## WAl5 [P6_322, #182]
PET-OMat-S (machine-learned potential) results
volume of the unit cell (12 atoms): 184.8 Å³